| Formula | Symmetry | Case | Functional | Remark | Result |
|---|---|---|---|---|---|
| MgTe | R3m | electrons | r2SCAN with spin–orbit coupling | - | S at carrier concentration 1e+18 cm⁻³ and T = 300 K -286 μV K⁻¹; S at carrier concentration 1e+19 cm⁻³ and T = 300 K -116 μV K⁻¹; S at carrier concentration 1e+20 cm⁻³ and T = 300 K -80 μV K⁻¹; S at carrier concentration 1e+21 cm⁻³ and T = 300 K -46 μV K⁻¹ |
| RbHgBiBr5Cl | P1 | - | LAK | - | conduction-band effective mass 0.79 mₑ |
| ordered CaSe₀.₅S₀.₅ | R3̄m | - | r²SCAN | - | nearest-neighbour Ca–S distance 2.87 Å; nearest-neighbour Ca–Se distance 2.94 Å |
| rubidium barium fluoride (RbBa₄F₁₀) | I4/mmm | - | r²SCAN | - | electric field gradient (EFG) V_zz at rubidium nuclei -3.36 ×10²¹ V/m²; Rb quadrupolar asymmetry parameter η_Q 0.43; abs(C_Q) for Rb 10.8 MHz; highest zero-field quadrupole resonance frequency of the Rb nuclei 5.58 MHz |
| Pd3In | P63/mmc | - | r2SCAN+rVV10 | - | electronic DOS in a window of about ±0.2 eV centered on the Fermi energy 0.677 states/eV per atom |
| scandium zinc antimonide (Sc₆ZnSb₂) | P6̄2m | - | r²SCAN | - | electron occupation of the 3d subshell per scandium atom 1.9; mean energy of the filled scandium 3d states measured from the Fermi level -1.52 eV; electron occupation of the 3d subshell per zinc atom 9.9; mean energy of the filled zinc 3d states measured from the Fermi level -7.11 eV; electron occupation of the 5s subshell per antimony atom 1.6; mean energy of the filled antimony 5s states measured from the Fermi level -10.20 eV |
| N₅₅Si₃₀B₁₅ glass (ρ = 2.854 g/cm³) | - | - | r2SCAN+rVV10 | a learned potential made the glass; this method failed its lab check; its conductivities tend to be low | κ_AF at 100 K 0.489 W/mK; κ_AF at 150 K 0.817 W/mK; κ_AF at 200 K 1.08 W/mK; κ_AF at 250 K 1.28 W/mK; κ_AF at 400 K 1.64 W/mK; κ_AF at 500 K 1.77 W/mK |
| thallium cadmium zinc fluoride (Tl₂CdZnF₆) | Fm3̄m | on the lattice of Cs2CdZnF6 | HSE | - | calculated bandgap energy 5.27 eV |
| Fe₂ICl₆ | C2/c | - | r2SCAN+U+rVV10 | - | size of the spin moment per iron atom with spin-orbit interaction included 3.82 Bohr magnetons |
| C16H12N8S2 | P-1 | - | r2SCAN+rVV10 | - | electron occupation of the 3p subshell per sulfur atom 3.8; DOS-weighted average of E − E_VBM over occupied S 3p states -4.05 eV |
| Mg₃GeO₅ | P4/nmm | - | r²SCAN | - | volume per atom 11.1 Å^3/atom |
| Ce₂PdGa₁₀ intermetallic | I4/mmm | - | r²SCAN | - | largest magnetic moment from the spin density integrated over an atomic sphere 1.03 Bohr magnetons |
| Hf₃Pd₂ZnAl₃ intermetallic | P6̄2m | - | r²SCAN | - | electric field gradient (EFG) V_zz at aluminum nuclei -1.52 ×10²¹ V/m²; Al quadrupolar asymmetry parameter η_Q 0.35; abs(C_Q) for Al 5.38 MHz; highest zero-field quadrupole resonance frequency of the Al nuclei 1.58 MHz |
| Sn3Ge8Pb | P3m1 | -2.25% biaxial strain in the (11-20) plane | r²SCAN | - | E_strained − E_unstrained 11.59 meV/atom; mean in-plane stress σ_∥ (positive = tensile) -3.071 GPa |
| CaLaAsSe | R3m | - | r2SCAN+rVV10 | - | root-mean-square displacement of selenium along the c axis at 298 K 0.090 Å; rms displacement of Se perpendicular to c at 298 K 0.092 Å |
| KSrB12 | Fm-3m | - | r²SCAN | - | Re(ε) at 633 nm 2.5; imaginary part of the dielectric function at 633 nm 0.43 |